Simulation summary

Co3Cu2AgSn2 in Pmm2; PET-OMat-S (machine-learned potential); cell volume V: 115.1 Å³; number of formula units Z: 1; volume per atom: 14.39 Å³
Hf2GeSb3 in P-4m2; r²SCAN; unit cell volume (Z = 1): 133.7 Å³; volume per atom: 22.28 Å³
CaCu2Si in P63/mmc, #194; PBEsol; conventional cell volume: 139.0 Å³; number of atoms in the cell: 8; volume per atom: 17.38 Å³
ZrScTi2Ni8Al4 in I4/mmm; PBEsol; cell volume: 416.6 Å³; number of formula units Z: 2
Re3BeAlSi4 in Cm; r²SCAN; volume of the conventional unit cell: 228.2 Å³; number of formula units Z: 2; volume per atom: 12.68 Å³
Ba5Ca2Sr3Zn2 in Imm2, #44; PET-OMat-S (machine-learned potential); volume of the unit cell: 1149 Å³; number of formula units Z: 2
ordered Cd0.5Zn0.5S0.25Se0.75 in R3m, #160; LDA+U; cell volume (hexagonal axes, 24 atoms): 560.3 Å³; volume per atom: 23.35 Å³
KCdFCl2 in P21/m; r²SCAN; cell volume V: 253.9 Å³; number of formula units Z: 2; volume per atom: 25.39 Å³